Calculated properties

C$_{40}$H$_{18}$F$_{10}$O$_{8}$ [P-1, No. 2] | r2SCAN+rVV10 | d$_{NN}$(C–H): 1.08 angstrom | nearest-neighbour spacing d(C–C): 1.21 angstrom | d$_{NN}$(C–O): 1.21 angstrom | d$_{NN}$(C–F): 1.33 angstrom